r2SCAN meta-GGA run on Tl2WO4 (P-3m1) finished: E_hull = 10 meV/atom, cohesive energy of the solid = 5.11 eV atom⁻¹, ρ = 7.79 g cm⁻³, ΔH_f (incl. SOC) = -1.691 eV atom⁻¹ [measured: Tl2WO4 (hexagonal): density = 7.854 g/cm³; Tl2WO4 (phase not stated): formation enthalpy = -1159 kJ/mol (298 K)]